{"compound": "LiScS2", "space_group": "R-3m", "system": "ion: Li, by: vacancy, directions: 1", "method": "r²SCAN (on a learned potential's structures, which DFT didn't relax again where its forces were small, with any size correction from that potential's own relaxations)", "V_Li hopping barrier E_mig for the easiest percolating pathway [eV]": 0.60}